Computed values

We ran hybrid DFT (HSE06) on orthorhombic KTaTeO$_6$ (space group #74) and found that its magnetic moment per formula unit is 0.00 μB. When Cs2RhCl6 (space group Fm-3m) is calculated with r2SCAN+rVV10, the magnetic moment per formula unit is 1.00 μB.